Simulation summary

* monoclinic KY₂OsO₆ (potassium yttrium osmium oxide) in P2₁/c, Mössbauer hyperfine parameters of 189Os: r²SCAN isomer shift against a source of ¹⁸⁹Ir (Os) -0.10 mm/s
* trigonal Na₂OsF₆ (sodium osmium fluoride) in P3̄1m, Mössbauer hyperfine parameters of 189Os: r²SCAN isomer shift against a source of ¹⁸⁹Ir (Os) 1.57 mm/s
* Ba3OsO6 in P-1, 189Os Mössbauer spectrum: r²SCAN isomer shift against a source of ¹⁸⁹Ir (Os) -1.04 mm/s
* Na3NiOs2O9 in P-3m1, 189Os Mössbauer spectrum: r²SCAN isomer shift against a source of ¹⁸⁹Ir (Os) -1.25 mm/s